Computed values

Calculations on the zirconium zinc oxide Zr6ZnO in P-1 with r²SCAN yield an energy above hull (E_hull) of 80 meV/atom, a cohesive energy of 5.57 eV/atom, a density of states at the Fermi level of 0.61 per eV per atom, a bare linear specific-heat coefficient γb of 11.52 mJ/(mol K²) and a density of 6.67 g cm⁻³.

Calculations on Cu2FO2 in C2/c with r²SCAN yield an energy above hull (E_hull) of 89 meV/atom, a cohesive energy of 3.80 eV/atom, a density of states at the Fermi level of 0.14 per eV per atom, a bare linear specific-heat coefficient γb of 1.60 mJ/(mol K²) and a density of 5.36 g cm⁻³.

Calculations on Sm2Fe12P7 in P-6 with r²SCAN yield an energy above hull (E_hull) of 51 meV/atom, a density of states at the Fermi level of 0.52 per eV per atom, a bare linear specific-heat coefficient γb of 25.6 mJ/(mol K²), a density of 7.26 g cm⁻³ and a M_tot (excl. 4f) of 0.00 μB per formula unit.

Calculations on the lanthanum scandium antimonide LaSc5Sb6 in C2/m with r²SCAN+rVV10 yield an energy above hull (E_hull) of 34 meV/atom, a cohesive energy of 4.67 eV/atom, a density of states at the Fermi level of 0.14 per eV per atom, a bare linear specific-heat coefficient γb of 4.0 mJ/(mol K²), a density of 5.66 g cm⁻³ and a ΔHf (incl. SOC) of -1.162 eV/atom.

With PBEsol+DMFT, we obtain for the palladium bromide PdBr3 in C2/m a Sommerfeld coefficient of 8.076 mJ/(mol K²).

Calculations on the niobium gallium carbide Nb6GaC4 in Cmcm with r²SCAN yield an energy above hull (E_hull) of 19 meV/atom, a cohesive energy of 7.18 eV/atom, a density of states at the Fermi level of 0.35 per eV per atom, a bare linear specific-heat coefficient γb of 9.1 mJ/(mol K²) and a density of 7.85 g cm⁻³.

With r²SCAN, we obtain for Sr3Cu4 intermetallic in Cmcm an energy above hull (E_hull) of 71 meV/atom, a cohesive energy of 3.00 eV/atom, a density of states at the Fermi level of 0.54 per eV per atom, a bare linear specific-heat coefficient γb of 8.96 mJ/(mol K²) and a density of 5.07 g cm⁻³.

Calculations on W3Mo4 intermetallic in Fmm2 with PBEsol+DMFT yield a Sommerfeld coefficient of 9.660 mJ/(mol K²).

Calculations on La3Pt8Zn intermetallic in R3m with r²SCAN yield an energy above hull (E_hull) of 35 meV/atom, a cohesive energy of 5.91 eV/atom, a density of states at the Fermi level of 0.41 per eV per atom, a bare linear specific-heat coefficient γb of 11.6 mJ/(mol K²), a density of 14.58 g cm⁻³ and a ΔHf (incl. SOC) of -0.992 eV/atom.

Calculations on Ca3IrIn3Sn2 intermetallic in P-62m with r²SCAN yield an energy above hull (E_hull) of 30 meV/atom, a cohesive energy of 3.62 eV/atom, a density of states at the Fermi level of 0.68 per eV per atom, a bare linear specific-heat coefficient γb of 14.31 mJ/(mol K²), a density of 6.59 g cm⁻³ and a ΔHf (incl. SOC) of -0.604 eV/atom.

Calculations on Fe2GaAl intermetallic in I4/mmm with PBEsol+DMFT yield a Sommerfeld coefficient of 25.132 mJ/(mol K²).

With r²SCAN, we obtain for YMg14Fe intermetallic in Amm2 an energy above hull (E_hull) of 95 meV/atom, a cohesive energy of 1.98 eV/atom, a density of states at the Fermi level of 0.47 per eV per atom, a bare linear specific-heat coefficient γb of 17.8 mJ/(mol K²) and a density of 2.23 g cm⁻³.

With PBEsol+DMFT, we obtain for GeRu4Si in Pmn21 a Sommerfeld coefficient of 15.894 mJ/(mol K²).

Calculations on the scandium indium fluoride ScIn2F6 in P-1 with r²SCAN yield an energy above hull (E_hull) of 57 meV/atom, a cohesive energy of 4.65 eV/atom, a density of states at the Fermi level of 0.06 per eV per atom, a bare linear specific-heat coefficient γb of 1.17 mJ/(mol K²) and a density of 4.61 g cm⁻³.

With r²SCAN, we obtain for LaMgSn2 intermetallic in I-42m a heat capacity at constant volume (50 K) of 47.2 J/(mol K), a heat capacity at constant volume (100 K) of 78.8 J/(mol K), a heat capacity at constant volume (200 K) of 93.6 J/(mol K), a heat capacity at constant volume (298 K) of 96.8 J/(mol K), a heat capacity at constant volume (600 K) of 99.2 J/(mol K) and a heat capacity at constant volume (1000 K) of 99.6 J/(mol K).

Calculations on CN3Ta2Ti2 in Pm (on the lattice of Ta2W2CN3) with PBEsol+DMFT yield a Sommerfeld coefficient of 17.664 mJ/(mol K²).

Calculations on BaCaPdSi3 in Fmmm with r²SCAN yield an energy above hull (E_hull) of 50 meV/atom, a cohesive energy of 4.34 eV/atom, a density of states at the Fermi level of 0.45 per eV per atom, a bare linear specific-heat coefficient γb of 6.42 mJ/(mol K²) and a density of 4.36 g cm⁻³.

Calculations on the barium iridium silicide Ba2IrSi in R3m with r²SCAN+rVV10 yield an energy above hull (E_hull) of 79 meV/atom, a cohesive energy of 4.75 eV/atom, a density of states at the Fermi level of 0.84 per eV per atom, a bare linear specific-heat coefficient γb of 7.92 mJ/(mol K²), a density of 5.96 g cm⁻³ and a ΔHf (incl. SOC) of -0.527 eV/atom.

With PBEsol+DMFT, we obtain for the vanadium tungsten arsenide VWAs8 in C2 a Sommerfeld coefficient of 8.41 mJ/(mol K²).

Calculations on NbW2Al intermetallic in P4/mmm (P4/mmm order with 33% unlike pairs) with PBEsol+DMFT yield a Sommerfeld coefficient of 8.040 mJ/(mol K²).

With r²SCAN+rVV10, we obtain for amorphous Si90Zr10 oxide (remark: a learned potential made the glass; the cells have voids) a S_vib at T = 300 K of 1.74 k_B per atom and a phonon zero-point energy of 101 meV/atom.

Calculations on amorphous C70Si30 at 2.154 g/cm³ with r²SCAN+rVV10 (remark: a learned potential made the glass) yield a S_vib at T = 300 K of 1.24 k_B per atom and a phonon zero-point energy of 124 meV/atom.

With PBEsol+DMFT, we obtain for RhPtNi2Cu4 in Fmm2 a Sommerfeld coefficient of 40.200 mJ/(mol K²).

Calculations on the yttrium aluminum nitride YAl7N8 in Cm with r²SCAN, harmonic yield a r2SCAN vibrational entropy at 298 K of 189 J/(mol K), a r2SCAN maximum zone-center phonon frequency without the nonanalytic correction of 777 cm⁻¹, a wavenumber of the largest imaginary mode at the r²SCAN level (written as negative, 0 if absent) of 0 cm⁻¹, a min. optical phonon freq. at Γ (DFT-r2SCAN, neg. if imag.) of 148 cm⁻¹, an avg. phonon freq. (DFT, r2SCAN) of 489 cm⁻¹ and a zero-point energy EZP from r2SCAN phonons of 91.0 meV/atom.

With r²SCAN, we obtain for SrPdIn intermetallic in Pnma a heat capacity at constant volume (50 K) of 40.2 J/(mol K), a heat capacity at constant volume (100 K) of 62.7 J/(mol K), a heat capacity at constant volume (200 K) of 71.4 J/(mol K), a heat capacity at constant volume (298 K) of 73.2 J/(mol K), a heat capacity at constant volume (600 K) of 74.4 J/(mol K) and a heat capacity at constant volume (1000 K) of 74.7 J/(mol K).

Calculations on La8Au2Ga intermetallic in C2/m with r²SCAN yield an energy above hull (E_hull) of 23 meV/atom, a cohesive energy of 4.20 eV/atom, a density of states at the Fermi level of 0.86 per eV per atom, a bare linear specific-heat coefficient γb of 22.2 mJ/(mol K²), a density of 7.60 g cm⁻³ and a ΔHf (incl. SOC) of -0.474 eV/atom.

Calculations on a-ZnInZrOx (Zn:In:Zr = 64:22:14) with r²SCAN+rVV10 (remark: a learned potential made the glass) yield a S_vib at T = 300 K of 2.75 k_B per atom and a phonon zero-point energy of 58.9 meV/atom.

Calculations on Ir2TaAl intermetallic in I4/mmm with r²SCAN yield an energy above hull (E_hull) of 64 meV/atom, a cohesive energy of 7.29 eV/atom, a density of states at the Fermi level of 0.18 per eV per atom, a bare linear specific-heat coefficient γb of 1.72 mJ/(mol K²), a density of 16.42 g cm⁻³ and a ΔHf (incl. SOC) of -0.832 eV/atom.

Calculations on La2MnPt9 intermetallic in P4/mmm with r²SCAN yield an energy above hull (E_hull) of 163 meV/atom, a cohesive energy of 5.91 eV/atom, a density of states at the Fermi level of 0.72 per eV per atom, a bare linear specific-heat coefficient γb of 20.3 mJ/(mol K²), a density of 16.49 g cm⁻³ and a ΔHf (incl. SOC) of -0.674 eV/atom.

Calculations on WNiIr2 intermetallic in Pmmm with r²SCAN yield an energy above hull (E_hull) of 101 meV/atom, a cohesive energy of 6.91 eV/atom, a density of states at the Fermi level of 0.84 per eV per atom, a bare linear specific-heat coefficient γb of 7.96 mJ/(mol K²), a density of 18.94 g cm⁻³ and a ΔHf (incl. SOC) of -0.195 eV/atom.

With r²SCAN, we obtain for Cu2TiAl in Fm-3m an energy above hull (E_hull) of 0.0 meV/atom, a cohesive energy of 4.35 eV/atom, a density of states at the Fermi level of 0.40 per eV per atom, a bare linear specific-heat coefficient γb of 3.76 mJ/(mol K²) and a density of 6.27 g cm⁻³.

With r²SCAN+U, we obtain for the strontium cobalt ruthenium oxide Sr3CoRuO6 in C2/c a S_vib at 50 K of 16 J/(mol K), a S_vib at 100 K of 67 J/(mol K), a S_vib at 200 K of 173 J/(mol K), a S_vib at 298 K of 256 J/(mol K), a S_vib at 600 K of 430 J/(mol K) and a S_vib at 1000 K of 565 J/(mol K).